DFT results

At the r²SCAN level, La₄Zn₂N (C2/m) shows a unit cell volume (Z = 2) of 365.8 Å³.